Computed values

We ran CAM-B3LYP on Na<sub>2</sub>O in P6<sub>3</sub>/mmc (remark: doubtful: it includes the strain energy of another functional's geometry) and found that its relative energy vs. the R-3m polymorph is 79.21 meV per atom.